Simulation summary

cubic O2Sn (Pa-3) by MACE-MPA-0 (machine-learned potential) => unit cell volume 137.2 Å³, number of formula units Z 4, volume per atom 11.44 Å³
monoclinic BiCeHf6O32Si8 (Cm) by r2SCAN => cell volume V (96 atoms) 1075 Å³
trigonal Hf3S8Ti (P-3m1) by rVV10 => volume of the unit cell 263.7 Å³, number of atoms in the cell 12, volume per atom 21.97 Å³
orthorhombic AlGa2Sb3 (Imm2) by LDA => unit cell volume 335.9 Å³, number of atoms in the cell 12, volume per atom 27.99 Å³
rhombohedral GeSi6Sn (R3m) by GFN1-xTB (tight binding) => unit cell volume (hexagonal axes) 557.3 Å³, number of formula units Z 3, volume per atom 23.22 Å³
cubic Fe3Ni4O12Y (Im-3) by PBE+U => volume of the conventional unit cell 405.6 Å³, number of atoms in the cell 40
monoclinic Ag2Sb4Sr3 (C2/m) by r²SCAN+rVV10 => unit-cell volume 523.3 Å³, number of atoms in the cell 18, volume per atom 29.07 Å³
tetragonal Cu2GeTe4Zn (I-42m) by PBEsol => unit-cell volume (Z = 2) 426.3 Å³
orthorhombic F11RbTc2 (Ibam) by r2SCAN => volume of the unit cell 1003 Å³, number of atoms in the cell 56, volume per atom 17.91 Å³
cubic Al3Ga3O12Sr4Te (P-43n) by r2SCAN => unit cell volume 859.3 Å³, number of atoms in the cell 46
tetragonal AlCeO4Sr (I4mm) by r2SCAN => volume of the conventional unit cell (Z = 2) 174.7 Å³
rhombohedral AuRhSe2 (R-3m) by r2SCAN (remark: doubtful: two programs disagree under PBEsol) => cell volume (hexagonal axes, Z = 3) 263.8 Å³, volume per atom 21.98 Å³
Hf2MoGa (P4/mmm) by r2SCAN => cell volume 73.16 Å³, number of formula units Z 1
Fe2P-type BaCl2 by r2SCAN => cell volume 264.9 Å³, number of atoms in the cell 9
rhombohedral As4GaIn4Sb (R3m) by mBEEF => unit cell volume (hexagonal axes) 860.0 Å³, number of formula units Z 3
Mn3Ge5Br16 (Cm) by r²SCAN+U+rVV10 => unit cell volume (48 atoms) 1399 Å³, volume per atom 29.15 Å³
trigonal SSe7Ti2W2 (P3m1) by GFN1-xTB (tight binding) (remark: doubtful: it relaxed to a cell whose proportions differ from the given one's by over 8%) => cell volume 221.8 Å³, number of atoms in the cell 12
orthorhombic GaN3Sc2 (Cmc21) by LDA => cell volume V (Z = 4) 292.6 Å³
monoclinic Au3CoNi2O6 (C2/m) by PBEsol (remark: not the ground state) => cell volume 264.7 Å³, number of formula units Z 2
cubic BiNaS2 (Fd-3m) by r²SCAN+rVV10 => unit cell volume 1494 Å³, number of atoms in the cell 64
SrSi2 (P6/mmm) by r2SCAN => unit cell volume 68.16 Å³, number of atoms in the cell 3
monoclinic HfPtS8Sn2 (C2/m) by MACE-MPA-0 (machine-learned potential) => unit cell volume 554.0 Å³, number of atoms in the cell 24, volume per atom 23.08 Å³
TlCu2ZrCl8 (P-1) by r²SCAN+rVV10 => unit cell volume 307.9 Å³, number of atoms in the cell 12
monoclinic La3O8Y (Cm) by r2SCAN => cell volume V (Z = 2) 356.2 Å³